Compound & Symmetry & Functional & Result \\
\hline
monoclinic ordered ZrPtSTe$_{2.5}$Se$_{0.5}$ & Cm, no. 8 & HSE & energy of formation -0.79 eV/atom \\
RbBeAs & C2/m & r2SCAN+rVV10 & mean Bader charge (Rb) 0.76 e; mean Bader charge (Be) 1.56 e; mean Bader charge (As) -2.32 e \\